[r2SCAN] AlCr4S8 (F-43m): conventional cell volume (Z = 4) = 963.0 Å³
[PBE] Pb4Pt (P4/nbm): conventional cell volume = 282.3 Å³, number of atoms in the cell = 10
[PBEsol] Al2LuO6Sc (I-42m): conventional cell volume = 191.4 Å³, number of formula units Z = 2, volume per atom = 9.568 Å³
[SCAN] MgV2O6 (C2/m) (remark: doubtful: this method may have relaxed the cell to another structure than the given one): conventional cell volume (Z = 2) = 230.5 Å³
[HSE06+D3] Br4K2Pd (P4/mmm): conventional cell volume (Z = 1) = 221.8 Å³
[r2SCAN] CO4Ta (R-3): conventional cell volume (hexagonal axes) = 1619 Å³, number of atoms in the cell = 108
[r2SCAN+U] AsMnO4 (Pnma): conventional cell volume = 301.2 Å³, number of atoms in the cell = 24, volume per atom = 12.55 Å³
[vdW-DF3-opt1] HfMn4W (P-3m1): conventional cell volume = 153.2 Å³, number of atoms in the cell = 12
[PBE] Nb2SbTa (Ama2): conventional cell volume (16 atoms) = 296.7 Å³, volume per atom = 18.54 Å³
[r2SCAN+D4] C8H8N18O8 (P-1): conventional cell volume (Z = 1) = 423.0 Å³
[PET-OMAD-S (machine-learned potential)] Al3As3GaSb (Cm): conventional cell volume = 387.8 Å³, number of atoms in the cell = 16, volume per atom = 24.24 Å³
[BLYP] K2O3Si (P21/c) (remark: it relaxed far from the starting structure): conventional cell volume = 1322 Å³, number of formula units Z = 12
[r2SCAN+U] Y3FeO6 (Cmc21): conventional cell volume (Z = 4) = 532.8 Å³, volume per atom = 13.32 Å³
[PBE] Fe2Ni (I4/mmm): conventional cell volume (6 atoms) = 68.75 Å³
[r2SCAN+rVV10] Mo6Ru7 (R-3m): conventional cell volume (hexagonal axes) = 575.2 Å³, number of atoms in the cell = 39
[PET-MAD-S 1.6 (machine-learned potential)] Ge5Sn3 (R3m): conventional cell volume (hexagonal axes) = 663.4 Å³, number of formula units Z = 3, volume per atom = 27.64 Å³
[r2SCAN] Co4GeMn2P (P4/mmm): conventional cell volume (Z = 1) = 89.36 Å³
[r2SCAN] AgAlMg2Se4 (I-42m): conventional cell volume (Z = 2) = 406.1 Å³, volume per atom = 25.38 Å³
[PBE] Li3Mn2Si (Fd-3m): conventional cell volume (Z = 16) = 1500 Å³, volume per atom = 15.62 Å³
[LDA] Ge2SSe (Amm2): conventional cell volume = 159.4 Å³, number of formula units Z = 2, volume per atom = 19.93 Å³
[PBE] Fe3Ge5Sc2 (Ibam): conventional cell volume (40 atoms) = 611.6 Å³
[r2SCAN] Fe3RhPt12 (P4/mmm): conventional cell volume (16 atoms) = 235.4 Å³
[r2SCAN] Ga3KSn (I4mm): conventional cell volume (10 atoms) = 240.9 Å³, volume per atom = 24.09 Å³
[r2SCAN] LiS2Y (I41/amd): conventional cell volume (16 atoms) = 329.8 Å³
[PBEsol] CuGaV4 (Cmmm): conventional cell volume (12 atoms) = 156.9 Å³
[r2SCAN] CuInIrTi (F-43m): conventional cell volume (16 atoms) = 248.7 Å³
[r2SCAN] KSbO3-type Ir3La3O11: conventional cell volume = 857.5 Å³, number of formula units Z = 4
[PET-OMat-S (machine-learned potential)] Cs2WBr6 (Fm-3m): conventional cell volume (Z = 4) = 1365 Å³, volume per atom = 37.91 Å³
[r2SCAN] Ti2TaSn (Cmcm): conventional cell volume (16 atoms) = 286.4 Å³
[PET-MAD-S 1.6 (machine-learned potential)] Br5NbRb2Se (I4mm): conventional cell volume (18 atoms) = 587.3 Å³
[PET-OMat-S (machine-learned potential)] CMo2N2Zr (I4/mmm): conventional cell volume (Z = 2) = 132.0 Å³
[LDA] HfZrO4 (P21/c): conventional cell volume (12 atoms) = 147.2 Å³, volume per atom = 12.27 Å³